Calculated properties

r2SCAN+rVV10 predicts that triclinic NaC₃H₂O₃N₃·H₂O (P1̄) has a nearest neighbours (O–H) of 0.98 Å, a nearest neighbours (N–H) of 1.03 Å, a nearest neighbours (C–O) of 1.24 Å, a nearest neighbours (C–N) of 1.34 Å and a nearest neighbours (Na–O) of 2.30 Å.

r2SCAN with HSE06 band edges gives Pt3Sn on β-Ga2O3(001) (remark: this method failed its lab check) an electron barrier of 0.79 eV and a hole barrier of 3.39 eV.

r2SCAN+U shifted to the HSE06 gap predicts that monoclinic V₃MnO₈ (C2) has a calculated onset above band gap of 0.10 eV, an onset of direct absorption at 10 per μm of 2.63 eV, a direct absorption at 589 nm of 0.00 per μm and an efficiency of an ideal solar cell 0.5 μm thick by direct absorption of 12.3 %.

r2SCAN+rVV10 with HSE06 band edges predicts that bcc Cs (100) on monoclinic GaTe (201̄) (remark: this method failed a lab check: a barrier's change between two metals on one substrate) has an electron barrier of 0.55 eV and a hole barrier of 1.10 eV.

PET-MAD-S 1.6 (machine-learned potential) predicts that hexagonal SnCu₃ (P6₃/mmc) (+3% biaxial strain parallel to (112̄0), zero out-of-plane strain) has an energy relative to the unstrained cell of 17.78 meV/atom and a mean in-plane stress, positive in tension of 6.288 GPa.

r2SCAN gives RaNb5O8 (P4/m) a states at Fermi level with spin-orbit coupling of 0.14 per eV per atom.

r2SCAN predicts that the 193Ir Mössbauer spectrum of tetragonal CuIr₂Hf (P4/mmm) has an isomer shift against Ir metal (Ir) of 0.47 mm/s.

r2SCAN gives rhombohedral UPa₃O₈ (R3̄m) (remark: One compound that might be among its lowest competing phases, Pa2U3O10 (structure by analogy, space group C2/m, with 15 atoms in its primitive cell), went uncalculated, so the energy above the hull may be too low) an energy above hull of 3 meV/atom.

r2SCAN gives orthorhombic Ga₂SrB₂O₇ (Cmcm) (temperature: 300 K) a lattice thermal conductivity within one 100 nm grain (b) of 2.1 W/(m K) and a lattice thermal conductivity within one 100 nm grain (c) of 2.4 W/(m K).

r2SCAN gives Zr4InGeC2 (P-6m2) a volume of 17.5 Å³/atom.

r2SCAN gives monoclinic YGeF₇ (P2₁/c) a bulk over shear modulus of 1.51, a longitudinal sound speed of 5.38 km/s, a transverse sound speed of 3.19 km/s, a mean sound speed of 3.53 km/s, a Debye temperature of 447 K and a minimum lattice thermal conductivity of 1.2 W/(m K).

r2SCAN gives tetragonal AlAu₆Mn (I4/mmm) a quadrupole coupling size (Al) of 1.57 MHz and a highest NQR line (Al) of 0.470 MHz.

r2SCAN+rVV10 predicts that chalcopyrite cadmium germanium arsenide (temperature: 300 K) has a frequency below which heat is carried (50%) of 28 cm-1 and a frequency below which heat is carried (90%) of 91 cm-1.

PBEsol with spin–orbit coupling gives hexagonal NiPo (nickel polonide) (P6₃/mmc) a phonon energy below which half of the resistivity at 77 K lies of 11 meV.

r2SCAN gives tetragonal Sn₄InIr₃Sr₂ (P4̄m2) a colour CIELAB (L*) of 78, a colour CIELAB (a*) of -6, a colour CIELAB (b*) of 12 and a colour CIELAB (C*) of 14.

r2SCAN gives monoclinic PdLiNaF₅ (C2/c) a calculated band gap of 1.07 eV.

r2SCAN+rVV10 predicts that triclinic C₁₈H₁₀Cl₂N₂O₂ (P1̄) has a mean Bader charge (C) of 0.21 e, a mean Bader charge (H) of 0.18 e, a mean Bader charge (O) of -1.24 e, a mean Bader charge (N) of -1.31 e and a mean Bader charge (Cl) of -0.26 e.

r2SCAN predicts that orthorhombic Ti₆PdN₄ (Cmcm) has a calculated band gap of 0.00 eV.

r2SCAN+rVV10 predicts that rhombohedral HgK₂Rb₂As₂ (R3̄m) has a mean Bader basin volume (Rb) of 33.4 Å³, a mean Bader basin volume (K) of 26.5 Å³, a mean Bader basin volume (Hg) of 44.8 Å³ and a mean Bader basin volume (As) of 51.9 Å³.

r2SCAN predicts that orthorhombic AlSc₂N₃ (Pmn2₁) has a density of 3.98 g/cm³, an energy above competing phases of 56 meV/atom and a cohesive energy of 6.28 eV/atom.

r2SCAN+rVV10 predicts that monolayer PdS2 on NbC(100) has a unrelaxed work of separation of 0.946 J/m², a spacing of 2.704 Å, a work function of the contact of 3.703 eV and a change of vacuum level on adding the sheet of 0.773 eV.

r2SCAN+rVV10 with HSE06 band edges gives Sn_Sb in orthorhombic La₃SbS₆ (Cmc2₁) a transition level above valence band (0/-1) of 1.01 eV and a transition level below conduction band (0/-1) of 0.97 eV.

r2SCAN with spin–orbit coupling predicts that holes in monoclinic (NH₄)₂SrFe(CN)₆·2H₂O (C2/c) (remark: The holes are so heavy that they may hop rather than move in bands, which the calculation assumes) has a Seebeck coefficient at 900 K (doping 1e+18 per cm³) of 825 μV/K, a Seebeck coefficient at 900 K (doping 1e+19 per cm³) of 626 μV/K, a Seebeck coefficient at 900 K (doping 1e+20 per cm³) of 428 μV/K and a Seebeck coefficient at 900 K (doping 1e+21 per cm³) of 228 μV/K.

G0W0@r2SCAN predicts that KNaBaO2 (P21/m) has a calculated band gap by G0W0 of 4.70 eV.